TiWCr2C2 in P4mm / SevenNet-0 (machine-learned potential) / conventional cell volume: 65.38 Å³ / number of atoms in the cell: 6
Ga₂FeTe₄ in I4̄, #82 / r2SCAN+rVV10 / conventional cell volume (Z = 2): 421.3 Å³
Al₂ZnP₂I₂ in R3m, #160 / DFT-LDA / conventional cell volume (hexagonal axes, Z = 6): 1069 Å³
ordered Ge₀.₅Si₀.₅O₂ in Cmmm, #65 / GGA-PBEsol / conventional cell volume (12 atoms): 104.4 Å³
YLa₃O₆ in R3̄, #148 / r²SCAN / conventional cell volume (hexagonal axes): 1051 Å³ / number of formula units Z: 6 / volume per atom: 17.51 Å³
Al₂GaSb₃ in P3m1, #156 / SevenNet-0 (machine-learned potential) / conventional cell volume: 181.3 Å³ / number of formula units Z: 1
FeTi2P2Cl2 in Cm / GGA-PBEsol (remark: doubtful) / conventional cell volume (Z = 2): 238.1 Å³
CsCl-type MgRh in Pm3̄m, #221 / vdW-DF-C09 / conventional cell volume: 29.67 Å³ / number of formula units Z: 1
AlYSe₃ in P2₁/c, #14 / r2SCAN+rVV10 / conventional cell volume (40 atoms): 1036 Å³
TaLi₇O₆ in R3, #146 / PET-MAD-S 1.6+D3(BJ) (machine-learned potential) / conventional cell volume (hexagonal axes): 376.7 Å³ / number of formula units Z: 3
C₂H₆Br₅SeTa in Cmc2₁, #36 / r2SCAN+D3(BJ) / conventional cell volume (Z = 4): 1189 Å³
BaCu2P4 in Fddd / GGA-PBEsol / conventional cell volume: 1021 Å³ / number of atoms in the cell: 56
ZnCu₂SiTeS₃ in Cm, #8 / r²SCAN / conventional cell volume (Z = 2): 317.3 Å³
indium(III) antimonide in P4/nmm, #129 / DFT-LDA / conventional cell volume (4 atoms): 106.3 Å³ / volume per atom: 26.57 Å³
boron phosphate in I4̄3d, #220 / r²SCAN / conventional cell volume: 795.6 Å³ / number of formula units Z: 12 / volume per atom: 11.05 Å³
CuCrTiS4 in Imma / GGA-PBEsol / conventional cell volume (28 atoms): 469.7 Å³ / volume per atom: 16.78 Å³
Sn₂Sc₆C in P3̄m1, #164 / r2SCAN+rVV10 / conventional cell volume (9 atoms): 184.2 Å³ / volume per atom: 20.46 Å³
PdTiGe in Pnma, #62 / r²SCAN / conventional cell volume (Z = 4): 185.6 Å³
Rb2Pu2VSe6 in C2/m / r2SCAN+rVV10 / conventional cell volume: 677.2 Å³ / number of atoms in the cell: 22 / volume per atom: 30.78 Å³
Ag2MgSiS4 in Pc / HSE06+D3 / conventional cell volume (Z = 2): 334.6 Å³
CoV₂ in I4/mcm, #140 / SG4 / conventional cell volume: 147.0 Å³ / number of formula units Z: 4 / volume per atom: 12.25 Å³
Ag₂BaSb₂ in I4/mmm, #139 / r2SCAN+rVV10 / conventional cell volume (10 atoms): 272.4 Å³
NbZrN in P4/mmm, #123 / r²SCAN / conventional cell volume (Z = 5): 212.6 Å³
Ga₄BAs₃Sb₂ in R3m, #160 / GGA-PBEsol / conventional cell volume (hexagonal axes, 30 atoms): 684.5 Å³
potassium nitrite in Imm2, #44 / SevenNet-0 (machine-learned potential) / conventional cell volume (Z = 2): 157.1 Å³
BaMgBiH in P3m1 / GGA-PBEsol / conventional cell volume: 102.3 Å³ / number of atoms in the cell: 4 / volume per atom: 25.57 Å³
indium(I) iodide in Cmcm, #63 / DFT-LDA / conventional cell volume: 262.3 Å³ / number of atoms in the cell: 8
L12 titanium trialuminide / HSE03 / conventional cell volume: 62.10 Å³ / number of formula units Z: 1
PbGe₅ in Cm, #8 / r²SCAN / conventional cell volume (Z = 2): 309.0 Å³
Ti3FeIr2 in P4/mmm / r²SCAN / conventional cell volume (6 atoms): 85.03 Å³
Ag₃As₁₁ in Cm, #8 / GGA-PBEsol / conventional cell volume: 675.4 Å³ / number of formula units Z: 2 / volume per atom: 24.12 Å³
Hg2SSe in P3m1 / PET-MAD-S 1.6 (machine-learned potential) / conventional cell volume: 111.8 Å³ / number of atoms in the cell: 4 / volume per atom: 27.95 Å³